formula, symmetry, case, observed, functional, remark, energy of formation [eV per atom]
Ti₆PdSn, #200, -, -, r2SCAN+SOC, -, -0.3
Ba₃ZrOs₂O₉, #194, -, -, r²SCAN, -, -2.5
CaAs₂O₆, #162, -, -, r²SCAN, -, -1.9
V₂AlAs₃, #156, -, -, r2SCAN+rVV10, -, -0.5
SrSn₀.₇₅Zr₀.₂₅O₃, #62, random-alloy phase, -, r²SCAN, -, -2.8
Fe₄ZnGaN₂, #187, -, -, HSE, doubtful: the cell isn't fully relaxed, 0.1
Na₂Hf₂ZrS₆, #12, -, -, r²SCAN, -, -1.8
MgTaCu2, P4/mmm, -, -, GGA-PBEsol, -, 0.0
HfNbO₃N, #4, -, -, r²SCAN, -, -2.8
NiAlGe, #216, -, -, RPA@r2SCAN, -, -0.4
Ga₅AlP₄As₂, #156, -, -, HSE, doubtful: it includes the strain energy of another functional's geometry, -0.3
CuAl2O4, Cm, -, CuAl2O4 (Fd-3m): formation enthalpy = -1823 kJ/mol (298 K), r2SCAN+U, -, -2.6